Calculated properties

## Mg3MnO4 (I4/mmm)
r2SCAN with spin–orbit coupling results
anisotropy constant K: 0.047 MJ/m³
magneto-crystalline anisotropy energy E_MCA: 0.023 meV per magnetic atom

## RuPd3Pt12 (P4/mmm)
r2SCAN with spin–orbit coupling results
anisotropy constant K: -1.80 MJ/m³
magneto-crystalline anisotropy energy E_MCA: -2.7 meV per magnetic atom
spin magnetization μ₀M: 0.24 T

## Ir2CoGa (P4/mmm)
r2SCAN with spin–orbit coupling results
anisotropy constant K: 5.47 MJ/m³
magneto-crystalline anisotropy energy E_MCA: 1.8 meV per magnetic atom
anisotropy field B_a: 21 T
magnetic hardness parameter κ: 3.97
BH_max limit: 87 kJ/m³
spin magnetization μ₀M: 0.66 T

## CsLiMnS2 (I-4m2)
r2SCAN with spin–orbit coupling results
anisotropy constant K: 0.074 MJ/m³
magneto-crystalline anisotropy energy E_MCA: 0.055 meV per magnetic atom